DFT results

GaMg3 in Pm-3m by DFT (LDA) (remark: doubtful: it includes the strain energy of another functional's geometry) => formation enthalpy -0.09 eV per atom